{"formula": "Sn₂Nb", "sg": "Fddd", "case": "(001) plane strained biaxially by +1.6%, remaining dimensions unchanged", "xc": "PET-OMat-S (machine-learned potential)", "E(ε) − E(0) [meV/atom]": 7.905, "mean biaxial stress (tension positive) [GPa]": 3.327}
{"formula": "TaZn₂N₃", "sg": "Cmc2₁", "case": "Vac(N) defect, Wyck. 8b, frac. coords. 0.16 0.17 0.38", "xc": "HSE06 hybrid DFT", "(2+/3+) CTL above the VBM [eV]": 0.05, "(2+/3+) CTL below the CBM [eV]": 3.44, "(+/2+) CTL above the VBM [eV]": 0.68, "(+/2+) CTL below the CBM [eV]": 2.82, "(0/+) CTL above the VBM [eV]": 2.55, "donor ionization energy (0/+) [eV]": 0.95}
{"formula": "Ga₂HgO₄", "sg": "Fd3̄m", "xc": "r2SCAN meta-GGA", "electric field gradient Vzz at Hg [×10²¹ V/m²]": 0.00, "electric field gradient Vzz at Ga [×10²¹ V/m²]": -4.33, "(Vxx − Vyy)/Vzz at the Ga site": 0.00, "Ga quadrupolar coupling magnitude [MHz]": 17.9, "frequency of the uppermost Ga NQR line [MHz]": 8.96, "electric field gradient Vzz at O [×10²¹ V/m²]": 0.66}
{"formula": "Al₃In₄N₇", "sg": "R3m", "xc": "r²SCAN+rVV10", "calculated minimum direct band gap [eV]": 1.818}
{"formula": "PbSn₃Ca₂Te₆", "sg": "C2", "xc": "HSE06 hybrid DFT", "mean separation ⟨d⟩ between lead and its 6 closest neighbors [Å]": 3.243, "mean separation ⟨d⟩ between tin and its 6 closest neighbors [Å]": 3.195}
{"formula": "NpRh3Zn2", "sg": "P-3m1", "xc": "r2SCAN meta-GGA", "calculated band gap Eg [eV]": 0.00}
{"formula": "AlFe₄W", "sg": "F4̄3m", "case": "Al(Fe)⁰ defect, relative to the pure elements, supercell of 24 atoms", "xc": "SCAN", "remark": "doubtful: it includes the strain energy of another functional's geometry", "E_form [eV]": -0.62}
{"formula": "TiCu4", "sg": "I4/m", "case": "+1.5% biaxial strain in the (001) plane", "xc": "BLYP", "calculated band gap Eg [eV]": 0.00}
{"formula": "Mg4ZrN4", "sg": "P-1", "xc": "r2SCAN meta-GGA", "second-order elastic constant C11 [GPa]": 216, "second-order elastic constant C12 [GPa]": 47.6, "second-order elastic constant C13 [GPa]": 80.2, "second-order elastic constant C22 [GPa]": 230, "second-order elastic constant C23 [GPa]": 50.1, "second-order elastic constant C33 [GPa]": 227}
{"formula": "RhLaSi(001) surface", "sg": "P2₁3", "case": "film thickness 12.7 Å", "xc": "PBEsol+DMFT", "largest screened d-shell local moment in the paramagnetic phase [μ_B]": 0.077, "largest instantaneous d-shell moment m_inst [μ_B]": 1.160, "m*/m_band": 1.031}
{"formula": "BaS", "sg": "P63/mmc", "xc": "r²SCAN+rVV10", "mean Ba Bader volume [Å^3]": 28.4, "mean S Bader volume [Å^3]": 35.8}
{"formula": "AlPtMn(112̄0) surface", "sg": "P6₃/mmc", "xc": "r2SCAN meta-GGA", "E_vac − EF [eV]": 4.74}
{"formula": "Sr6YAl(BO3)6", "sg": "R-3", "case": "F on O's site, site 18f at 0.01 0.26 0.2", "xc": "r²SCAN with HSE06 band edges", "remark": "further charges may be stable", "full width at half maximum of the emission band at room temperature for hole capture at charge -1 [eV]": 1.12}
{"formula": "olivine NiMgSiO₄", "xc": "r²SCAN+U shifted to the HSE06 gap", "long-wavelength refractive index": 1.72, "high-frequency dielectric constant": 2.97, "refractive index n (λ = 589 nm)": 1.74, "long-wavelength birefringence": 0.056, "birefringence Δn at 589 nm": 0.060, "reciprocal dispersive power": 58}
{"formula": "α-osmium tetraphosphide", "xc": "r2SCAN meta-GGA", "bandgap pressure coefficient αP [meV/GPa]": 0.2, "calculated derivative of the band gap with respect to ln V [eV]": -0.04, "calculated V(∂Eg^dir/∂V) [eV]": -1.68, "B [GPa]": 177}
{"formula": "amorphous Ge₃₈Se₆₂", "xc": "r²SCAN+rVV10", "remark": "a learned potential made the glass", "material density [g/cc]": 4.41}
{"formula": "In5N3Sb2", "sg": "R3m", "xc": "HSE06 hybrid DFT", "calculated band gap Eg [eV]": 0.00}
{"formula": "Ni(NO3)2·4H2O", "sg": "P-1", "xc": "HSE06 hybrid DFT", "calculated min. direct gap [eV]": 5.30}
{"formula": "CdRh₃Lu₂", "sg": "P3̄m1", "xc": "r2SCAN meta-GGA", "density of states at the Fermi energy [per eV per atom]": 0.19}
{"formula": "GaGeAsSe", "sg": "P3m1", "xc": "r²SCAN + spin-orbit coupling", "remark": "The undoped crystal's own electrons and holes change the coefficient by 10 μV/K or more up to 10¹⁸ per cm³ at 900 K, and the second set's often at heavier doping and lower temperature too. Those values hang on the gap, and on giving electrons and holes the same relaxation time. r2SCAN usually makes a gap too narrow. HSE06 gives these bands a gap of 1.10 eV", "intrinsic Seebeck coefficient at 600 K with DOS scattering [uV/K]": 287, "intrinsic Seebeck coefficient at 900 K with DOS scattering [uV/K]": 243}
{"formula": "Zr4InBiN2", "sg": "P-6m2", "xc": "r2SCAN meta-GGA", "DOS(EF) (with SOC) [per eV per atom]": 0.62}
{"formula": "CrGaO₃", "sg": "C2/c", "xc": "r²SCAN+U", "rigidity modulus [GPa]": 81, "Young's modulus E [GPa]": 213}
{"formula": "In₂CdSeTe₃", "sg": "P1", "xc": "r2SCAN meta-GGA", "direction-averaged hole mass mh (harmonic mean) [m0]": 0.275, "frequency of the highest optical mode at Γ in the computed cell [cm⁻¹]": 192.5}
{"formula": "ZnNi₄Fe₃", "sg": "Pmmm", "xc": "r2SCAN meta-GGA", "V/N [A^3/atom]": 11.3}
{"formula": "PtSrO₃", "sg": "Cmcm", "case": "300 K", "xc": "r2SCAN meta-GGA", "median group speed of heat-carrying modes in the direction of poorest heat conduction [km s⁻¹]": 2.1, "median τ of heat-carrying phonons along the direction of lowest κ [ps]": 28}
{"formula": "Au₄PtPd₃", "sg": "I4/mmm", "xc": "r2SCAN meta-GGA", "V/N [A^3/atom]": 16.2}
{"formula": "GdNaTeS", "sg": "R3m", "xc": "r²SCAN+rVV10", "m*_DOS (electrons) [m0]": 1.7, "electron effective density of states (Nc) at room temperature [cm^-3]": 5.6e+19, "energy separation to the next conduction band of the same spin [eV]": 0.00, "effective mass of holes [m0]": 0.76, "mdh* [m0]": 1.7, "hole effective density of states (Nv) at room temperature [cm^-3]": 5.5e+19}
{"formula": "CaNaRbCl₄", "sg": "Imma", "xc": "r²SCAN+rVV10", "E_hull [meV/atom]": 92, "E_coh [eV/atom]": 3.76, "D_calc [g/cc]": 2.23}
{"formula": "Pd₆Ba₂BP", "sg": "R3̄m", "xc": "r2SCAN meta-GGA", "interband ε2 at 0.5 eV": 76, "interband ε2 at 0.75 eV": 38, "interband ε2 at 1 eV": 17, "interband ε2 at 1.25 eV": 14, "interband ε2 at 1.5 eV": 11, "interband ε2 at 2 eV": 17}
{"formula": "BaGe₂O₃", "sg": "C2/c", "case": "at p = 2 GPa", "xc": "GW (G0W0 from HSE06)", "calculated minimum direct band gap [eV]": 3.416, "median photon energy of the optical transitions [eV]": 7.759}
{"formula": "chalcopyrite BeGeP₂", "xc": "DFT (PBEsol)", "softest optical mode frequency at q = 0 (negative if unstable) [cm⁻¹]": 131.8}
{"formula": "Cu3As4O6F6", "sg": "I23", "xc": "r²SCAN+U", "E_hull [meV/atom]": 30, "D_calc [g/cc]": 4.53}